B2AsP in P-4m2, As vacancy defect, in the growth that favours it most | r2SCAN with HSE06 band edges (remark: further charges may be stable) | defect formation energy at the valence band maximum (q = +2) 5.37 eV | defect formation energy at the valence band maximum (q = +1) 4.55 eV | defect formation energy at the valence band maximum (q = 0) 5.36 eV | defect formation energy at the valence band maximum (q = -1) 7.16 eV | defect formation energy at the valence band maximum (q = -2) 9.30 eV
Rh3Ca2P3 in Pmmn | DFT (r2SCAN) | 450 nm reflectance 45 % | 550 nm reflectance 51 % | 633 nm reflectance 52 % | 650 nm reflectance 52 %
Na2KPS4 in I-42m | DFT (r2SCAN) | min. optical phonon freq. at Γ (imag. as negative) 70.51 cm⁻¹ | relative permittivity εr (electronic contribution, averaged over directions) 3.394 | zero-frequency electronic refractive index (directional average) 1.842 | Δn (ne − no) 0.000
NaBBr3 in P21/c | r2SCAN+rVV10 | volume per atom 24.2 Å3/atom
BiGaCo2Nb2 in I-42d | r2SCAN shifted to the HSE06 gap | static index of refraction (electronic only) 4.64 | high-frequency dielectric constant 21.6 | real refractive index (589 nm) 7.08 | optical birefringence (λ → ∞) 0.001 | birefringence at 589 nm 0.342 | photon energy at which the direct absorption coefficient reaches 1 μm⁻¹ 1.64 eV
AlMnY in Imma | DFT (r2SCAN) | slope of ln(magnetic moment) vs. ln(volume) 0.62 | bulk modulus 69.8 GPa
In6Ca2BaO12 in P-6 | DFT (r2SCAN) | centre wavenumber of the strongest Raman band 531 cm⁻¹ | percent area of the most intense Raman band 21 | absolute Raman efficiency of the dominant peak 44 ×10⁻⁹ per cm per sr | total Raman scattering efficiency 210 ×10⁻⁹ per cm per sr | Tr(ε∞)/3 4.23
Na2Mn2(C2O4)(SO3)2·2H2O in C2/c | r2SCAN+U+rVV10 | density-of-states mass of conduction electrons 13 m_0 | conduction-band effective DOS at 300 K 1.2e+21 cm⁻³ | E(next same-spin CB) − E(lowest CB) 0.00 eV | mh* 23 m_0 | effective hole mass for density of states calculations 11 m_0 | effective density of states in the valence band at 300 K 9.4e+20 cm⁻³
FeMnB2 in Amm2, (111) surface plane | DFT (r2SCAN) | surface formation energy 2.30 J/m^2
GaNi8Sc3 in R3m | DFT (r2SCAN) | DOS at EF 0.84 per eV per atom
Ni2TiZrGe4 in P4mm, at 5 GPa | MACE-MPA-0 (machine-learned potential) | min. optical phonon freq. at Γ (imag. as negative) 92.25 cm⁻¹
Na3AlAs2 in Ibam, P substituting for As, 1 in 16 | DFT (PBEsol) | substitution energy E_sub -0.02 eV
CrLiKCl6 in C2 | hybrid DFT (HSE06) | theoretical bandgap energy 1.28 eV
AlScTeO6 in P-31c, Te vacancy defect | DD-RSH-CAM (remark: further charges may be stable) | (2-/4-) CTL above the VBM 4.36 eV | (2-/4-) CTL below the CBM 2.79 eV | (4-/5-) CTL above the VBM 4.74 eV | (4-/5-) CTL below the CBM 2.41 eV | (5-/6-) CTL above the VBM 5.11 eV | (5-/6-) CTL below the CBM 2.04 eV
TiWO5 in Pmc21, +1.5% uniaxial strain along [100] | DFT (PBEsol) (remark: doubtful) | hole eff. mass (directional harmonic avg.) 4.648 m_0
La4Ge3Sb in Cmmm, (110) surface plane | DFT (r2SCAN) (remark: perhaps lowered by a distortion) | surface formation energy 0.54 J/m^2
Zr2Mo3WO16 in P1, -0.5% biaxial strain in the (001) plane | hybrid DFT (HSE06) | theoretical bandgap energy 4.43 eV
OsNa4N3 in Cc | DFT (r2SCAN) | Os 5d electron count per atom (filled states) 5.7 | occupied Os 5d band center relative to the valence band maximum -4.72 eV | N 2p electron count per atom (filled states) 4.3 | occupied N 2p band center relative to the valence band maximum -3.74 eV
P42/nmc ZrO2(100) on I41/a CaWO4(001), fit 2 | r2SCAN+rVV10 with HSE06 band edges | valence band offset of the film with respect to the substrate 1.02 eV | conduction band offset of the film with respect to the substrate 1.13 eV
HgZnTe2 in P3m1, -3% biaxial strain in the (11-20) plane | hybrid DFT (HSE06) | theoretical min. direct gap 0.787 eV | ΔE vs. the undeformed cell 13.96 meV/atom | average in-plane stress (tensile positive) -2.214 GPa
SnPd2Ca in Pmmn | DFT (r2SCAN) | Ca 3d partial density of states at the Fermi level per eV per Ca atom 0.20 | Pd 4d partial density of states at the Fermi level per eV per Pd atom 0.22 | Sn 5s partial density of states at the Fermi level per eV per Sn atom 0.044 | Sn 5p partial density of states at the Fermi level per eV per Sn atom 0.58
AuBaGe in P2_13 | DFT (r2SCAN) | interband part of Im ε(ω) at a photon energy of 0.5 eV 51 | interband part of Im ε(ω) at a photon energy of 0.75 eV 47 | interband part of Im ε(ω) at a photon energy of 1 eV 11 | interband part of Im ε(ω) at a photon energy of 1.25 eV 13 | interband part of Im ε(ω) at a photon energy of 1.5 eV 18 | interband part of Im ε(ω) at a photon energy of 2 eV 14
Ti7WC16O48 in P-1 | DFT (r2SCAN) | bulk modulus B0 41 GPa
TaGeSi in Fdd2 | PET-OMAD-S (machine-learned potential) | ΔHf -0.42 eV atom⁻¹